Simulation summary

Within r2SCAN, LaIrPdSn2 [P21/m] is found to have a per-atom electron population of the occupied La(5d) states of 2.0, a centroid of the occupied La 5d PDOS (E$_F$ = 0) of -2.33 eV, a per-atom electron population of the occupied La(4f) states of 0.2, a centroid of the occupied La 4f PDOS (E$_F$ = 0) of -1.70 eV, a per-atom electron population of the occupied Ir(5d) states of 8.2 and a centroid of the occupied Ir 5d PDOS (E$_F$ = 0) of -2.48 eV. Within r2SCAN, Li3Ce2USe6 [C2/m] is found to have an electron effective mass along [100] of 0.56 m0, an electron effective mass along b of 0.56 m0 and an effective mass of electrons along the ab-plane normal of 0.61 m0. LiMn$_2$Cl$_6$ [No. 1] was studied in HSE06, where its calculated minimum direct band gap equals 1.66 eV. Within LDA, InGa$_7$Se$_5$S$_3$ [No. 156] is found to have a calculated bandgap energy of 0.9 eV. Within r2SCAN, CaLaCu2Ge4 [Amm2] is found to have a distance between the nearest copper and germanium atoms of 2.37 Å, a distance between the nearest calcium and germanium atoms of 3.21 Å and a distance between the nearest lanthanum and germanium atoms of 3.22 Å. SrTiO$_3$(100) grown on CuScO$_2$(11$\bar{2}$0) was studied in r2SCAN+rVV10, where its work of separation equals 1.64 J m-2, its smallest cross-interface atomic separation equals 1.93 Å and its interface dipole Δ equals 0.83 eV. Within r2SCAN, the neutral point defect $\mathrm{V_{Cl}}$ (site 3 of 8) in W$_6$PCl$_{17}$ [No. 44] (24-atom cell) is found to have a net spin magnetic moment per cell of 1 μB and a max. atomic spin moment m$_s$ of 0.270 μB. Sn$_3$Te$_2$Se [No. 164] was studied in r2SCAN, where its incompressibility equals 47 GPa. CrIr$_2$Pd [No. 166] was studied in r2SCAN, where its bare conduction-electron plasma energy E$_p$ equals 5.89 eV, its minimum unscreened plasma energy over polarizations equals 3.20 eV, its localized surface plasmon resonance quality factor −ε$_1$/ε$_2$ at 633 nm equals 0.45, its absorptance averaged over the solar spectrum in the opaque limit equals 27 %, its visible transmittance T$_{vis}$ at a film thickness of 10 nm equals 12 % and its hyperbolic window width equals 0.00 eV. Within r2SCAN, V$_6$Ga$_2$N [No. 139] is found to have a normalized volume derivative of the magnetic moment, (V/M)(dM/dV) of 4.44 and a modulus of hydrostatic compression of 176 GPa. Ba$_3$Mg$_2$Sb$_4$ [No. 12] was studied in r2SCAN with spin–orbit coupling (remark: The undoped crystal's own electrons and holes change the coefficient by 10 μV/K or more up to 10²⁰ per cm³ at 300 K, up to 10²⁰ at 600 K and up to 10²⁰ at 900 K, and the second set's often at heavier doping and lower temperature too. Those values, of which some even have their sign reversed, hang on the overlap, and on giving electrons and holes the same relaxation time. r2SCAN can close a real gap. HSE06 gives these bands no gap), where its electrical conductivity divided by relaxation time (undoped, third-best conducting axis, 300 K) equals 0.75 ×10¹⁸ per Ω m s, its electrical conductivity divided by relaxation time (undoped, third-best conducting axis, 600 K) equals 0.96 ×10¹⁸ per Ω m s and its electrical conductivity divided by relaxation time (undoped, third-best conducting axis, 900 K) equals 1.2 ×10¹⁸ per Ω m s. WRe$_2$S$_2$Se$_4$ [No. 8] was studied in rev-vdW-DF2, where its volume per atom equals 20 Å3/atom.